Calculated properties

[r2SCAN+U] Tb2Co(SO4)2(TeO3)2 [P-1], evaluated at temperature T = 300 K: force from third-order IFCs as % of that from second-order IFCs at classical thermal displacements = 14
[r2SCAN+U] NiV2O6 [C2/c], at 600 K: force from third-order IFCs as % of that from second-order IFCs at classical thermal displacements = 22, percentage contribution of four-phonon processes to the scattering of heat-carrying phonons = 38, percentage contribution of tunneling to thermal conductivity = 37
[r2SCAN+U] FeTi2O5 [Cmcm], at 300 K: force from third-order IFCs as % of that from second-order IFCs at classical thermal displacements = 14, percentage contribution of four-phonon processes to the scattering of heat-carrying phonons = 8, percentage contribution of tunneling to thermal conductivity = 8
[r²SCAN] BaCa2O3 [P-3m1], evaluated at temperature T = 300 K: force from third-order IFCs as % of that from second-order IFCs at classical thermal displacements = 15, percentage contribution of four-phonon processes to the scattering of heat-carrying phonons = 10, percentage contribution of tunneling to thermal conductivity = 7
[r²SCAN] Y4Al2O9 (YAM) [P2_1/c], evaluated at temperature T = 300 K: force from third-order IFCs as % of that from second-order IFCs at classical thermal displacements = 14, percentage contribution of four-phonon processes to the scattering of heat-carrying phonons = 10, percentage contribution of tunneling to thermal conductivity = 22
[r2SCAN+rVV10] tetragonal CsAuBr3 perovskite [I4/mmm], evaluated at temperature T = 300 K: force from third-order IFCs as % of that from second-order IFCs at classical thermal displacements = 24, percentage contribution of four-phonon processes to the scattering of heat-carrying phonons = 25, percentage contribution of tunneling to thermal conductivity = 23
[r2SCAN+rVV10] YAgTe2 [P-42_1m], evaluated at temperature T = 300 K: force from third-order IFCs as % of that from second-order IFCs at classical thermal displacements = 23, percentage contribution of four-phonon processes to the scattering of heat-carrying phonons = 13, percentage contribution of tunneling to thermal conductivity = 15
[r2SCAN+rVV10] MnGeSe4 [P2/m], evaluated at temperature T = 300 K: force from third-order IFCs as % of that from second-order IFCs at classical thermal displacements = 21, percentage contribution of four-phonon processes to the scattering of heat-carrying phonons = 6, percentage contribution of tunneling to thermal conductivity = 1
[r²SCAN] Li3BS3 (lithium orthothioborate) [Pnma], evaluated at temperature T = 300 K: force from third-order IFCs as % of that from second-order IFCs at classical thermal displacements = 20, percentage contribution of four-phonon processes to the scattering of heat-carrying phonons = 12, percentage contribution of tunneling to thermal conductivity = 8
[r²SCAN] La2Ta3O8S2 [Pnnm], evaluated at temperature T = 300 K: force from third-order IFCs as % of that from second-order IFCs at classical thermal displacements = 15, percentage contribution of four-phonon processes to the scattering of heat-carrying phonons = 4, percentage contribution of tunneling to thermal conductivity = 13
[r2SCAN+rVV10] Hf2Se3S [Pmn2_1], evaluated at temperature T = 600 K: force from third-order IFCs as % of that from second-order IFCs at classical thermal displacements = 24, percentage contribution of four-phonon processes to the scattering of heat-carrying phonons = 13, percentage contribution of tunneling to thermal conductivity = 4
[r2SCAN+rVV10] ZnInAsTe [R3m], at 300 K: force from third-order IFCs as % of that from second-order IFCs at classical thermal displacements = 20, percentage contribution of four-phonon processes to the scattering of heat-carrying phonons = 15, percentage contribution of tunneling to thermal conductivity = 1